According to r2SCAN+U, Ba2NiO6Pt (No. 225) has a net moment of 4.0 μB/formula unit.